[HSE06 + spin-orbit coupling] γ-triphosphorus pentanitride, p-type carriers: Seebeck coefficient at 300 K (doping 1e+18 per cm³) = 649 μV/K, Seebeck coefficient at 300 K (doping 1e+19 per cm³) = 451 μV/K, Seebeck coefficient at 300 K (doping 1e+20 per cm³) = 256 μV/K, Seebeck coefficient at 300 K (doping 1e+21 per cm³) = 84 μV/K
[r2SCAN + spin-orbit coupling] triclinic CaBi₆O₂₀P₄ (P-1), electron carriers: Seebeck coefficient at 300 K (doping 1e+18 per cm³) = -663 μV/K, Seebeck coefficient at 300 K (doping 1e+19 per cm³) = -465 μV/K, Seebeck coefficient at 300 K (doping 1e+20 per cm³) = -269 μV/K, Seebeck coefficient at 300 K (doping 1e+21 per cm³) = -89 μV/K
[HSE06 + spin-orbit coupling] rhombohedral BiSb₃Te₆ (R-3m), p-type carriers: Seebeck coefficient at 300 K (doping 1e+18 per cm³) = 338 μV/K, Seebeck coefficient at 300 K (doping 1e+19 per cm³) = 274 μV/K, Seebeck coefficient at 300 K (doping 1e+20 per cm³) = 110 μV/K, Seebeck coefficient at 300 K (doping 1e+21 per cm³) = 23 μV/K
[HSE06 + spin-orbit coupling] MgCuAs (P4/nmm), electrons: Seebeck coefficient at 300 K (doping 1e+18 per cm³) = -295 μV/K, Seebeck coefficient at 300 K (doping 1e+19 per cm³) = -251 μV/K, Seebeck coefficient at 300 K (doping 1e+20 per cm³) = -88 μV/K, Seebeck coefficient at 300 K (doping 1e+21 per cm³) = -27 μV/K
[r2SCAN + spin-orbit coupling] rhombohedral Bi₂CaTe₄ (R-3m), p-type carriers (remark: The undoped crystal's own electrons and holes change the coefficient by 10 μV/K or more up to 10¹⁸ per cm³ at 300 K, up to 10¹⁹ at 600 K and up to 10²⁰ at 900 K, and the second set's often at heavier doping and lower temperature too. Those values, of which some even have their sign reversed, hang on the gap, and on giving electrons and holes the same relaxation time. r2SCAN usually makes a gap too narrow. HSE06 gives these bands a gap of 0.16 eV): Seebeck coefficient at 300 K (doping 1e+18 per cm³) = 91 μV/K, Seebeck coefficient at 300 K (doping 1e+19 per cm³) = 184 μV/K, Seebeck coefficient at 300 K (doping 1e+20 per cm³) = 70 μV/K
[HSE06 + spin-orbit coupling] cubic Ru₃ZrC (Pm-3m), electron carriers: Seebeck coefficient at 300 K (doping 1e+18 per cm³) = 0 μV/K, Seebeck coefficient at 300 K (doping 1e+19 per cm³) = 0 μV/K, Seebeck coefficient at 300 K (doping 1e+20 per cm³) = 0 μV/K, Seebeck coefficient at 300 K (doping 1e+21 per cm³) = -1 μV/K
[HSE06 + spin-orbit coupling] orthorhombic ZrCuCsSe₃ (Cmcm), electron carriers: Seebeck coefficient at 300 K (doping 1e+18 per cm³) = -602 μV/K, Seebeck coefficient at 300 K (doping 1e+19 per cm³) = -404 μV/K, Seebeck coefficient at 300 K (doping 1e+20 per cm³) = -213 μV/K, Seebeck coefficient at 300 K (doping 1e+21 per cm³) = -49 μV/K
[r2SCAN + spin-orbit coupling] monoclinic silicon diselenide (P2₁/c), p-type carriers: Seebeck coefficient at 300 K (doping 1e+18 per cm³) = 716 μV/K, Seebeck coefficient at 300 K (doping 1e+19 per cm³) = 518 μV/K, Seebeck coefficient at 300 K (doping 1e+20 per cm³) = 320 μV/K, Seebeck coefficient at 300 K (doping 1e+21 per cm³) = 127 μV/K